Computed values

Ta3CN (P3m1) was studied in r²SCAN, where its magnetic moment equals 0.00 μB/formula unit.
Ti3Mn3Ge2Si (P-62m) was studied in r²SCAN, where its magnetic moment equals 7.63 μB/formula unit.
AlF3 (Fd-3m) was studied in r2SCAN+rVV10, where its magnetic moment equals 0.00 μB/formula unit.
VMn2As (Fm-3m) was studied in r²SCAN, where its magnetic moment equals 4.26 μB/formula unit.